* Y2Pt4Al3Sn (P-4m2): DFT-r2SCAN absorption of a small sphere in water (400 to 700 nm) 23 μm²/μm³, absorption of a small sphere in water (700 to 1350 nm) 5.5 μm²/μm³
* (10-10) CaPdPb surface (P-62m), Ca termination above Pd: DFT-r2SCAN work function 3.18 eV
* Cs2S5 (P212121): r2SCAN+rVV10 formation energy -0.78 eV/atom
* ScMoN3 (Pmc21): DFT-PBEsol formation energy -0.87 eV/atom